According to r2SCAN, ScHf2Co3 [P-3m1] has an enthalpy of formation of -0.40 eV/atom.
At the r2SCAN level, Y3ZrN4 [R-3m] shows an enthalpy of formation of -1.97 eV/atom.
According to r²SCAN+U, CrTa2O5N [Cm] has an enthalpy of formation of -2.61 eV/atom.
According to r2SCAN, CaPdGa2Ge [I4mm] has an enthalpy of formation of -0.64 eV/atom.
At the r2SCAN level, ZrNb3O6 [R-3] shows an enthalpy of formation of -2.88 eV/atom.
According to r2SCAN, SrLa2Cu [P4mm] has an enthalpy of formation of 0.02 eV/atom.
At the r2SCAN level, MgTe [R-3m] shows an enthalpy of formation of -1.00 eV/atom. Experimentally, MgTe (phase not stated) has a formation enthalpy of -50 kcal/mol (298 K).
At the SevenNet-l3i5 (machine-learned potential) level, SrPt2Zn4 [P4_2/mnm] shows an enthalpy of formation of -0.57 eV/atom.